ZnMg₃O₄ (#8) by r²SCAN+rVV10 -> unit cell volume 187.5 Å³, number of formula units Z 2
P₃S₃O₂ (#139) by rVV10 -> unit cell volume 487.9 Å³, number of atoms in the cell 32, volume per atom 15.25 Å³